Simulation summary

[r2SCAN+D3] double perovskite Ba2EuSbO6: unit cell volume (40 atoms) = 611.6 Å³
[PET-OMAD-S+D3(BJ) (machine-learned potential)] Al4TeSeS2 [P3m1]: unit cell volume = 184.0 Å³, number of atoms in the cell = 8
[r2SCAN] Nd2Y [#166]: unit cell volume (hexagonal axes) = 318.8 Å³, number of formula units Z = 3, volume per atom = 35.42 Å³
[HSE06] Ba3Mg6Bi5Sb [#62]: unit cell volume = 1991 Å³, number of atoms in the cell = 60
[SevenNet-0 (machine-learned potential)] Pb2SrCaTi4O12 [#139]: cell volume = 490.3 Å³, number of formula units Z = 2
[PBEsol] BaCaSn2O6 [#6]: unit cell volume = 136.3 Å³, number of formula units Z = 1
[PBE] Ba2GdTaO6 [I4/m]: conventional cell volume (20 atoms) = 312.8 Å³
[r2SCAN-L] Nb4VCN4 [P-6m2]: volume of the conventional unit cell = 106.2 Å³, number of formula units Z = 1
[SevenNet-0 (machine-learned potential)] TaN [#194]: volume of the conventional unit cell = 43.73 Å³, number of formula units Z = 2
[r2SCAN] SnGe3C6 [R3m]: unit cell volume (hexagonal axes, 30 atoms) = 358.3 Å³
[r2SCAN+U] Ca3Mg21Mn4O32 [#65]: unit cell volume = 1236 Å³, number of formula units Z = 2, volume per atom = 10.30 Å³
[HSE06] Hf2ON2 [#156]: unit cell volume (Z = 1) = 57.70 Å³
[r2SCAN] LaAgInGa2 [#44]: unit-cell volume (10 atoms) = 222.3 Å³
[r2SCAN] Ta2CuAu [#25]: cell volume (4 atoms) = 65.16 Å³
[LDA] BaPbCl4 [#123]: unit cell volume = 169.2 Å³, number of formula units Z = 1
[r2SCAN+rVV10] C9H3Cl4NO2 [P212121]: cell volume (76 atoms) = 1059 Å³